Simulation summary

Calculations on KCsAsP₂ (space group Fmmm) with r2SCAN+rVV10 yield a distance to the next valence band of 0.77 eV.